DFT results

Na5LiSb2 in P-6m2
functional: DFT (r2SCAN)
total magnetic moment per formula unit: 0.00 μB